MgO, point defect C$_{\mathrm{Mg}}$; DD-RSH-CAM (remark: further charges may be stable); ZPL (h⁺ capture at q = +1) 4.54 eV; relaxation energy for hole capture in charge state +1 2.41 eV; emission peak energy for radiative hole capture in charge state +1 2.13 eV; emission linewidth at 300 K for hole capture by the +1 charge state 1.17 eV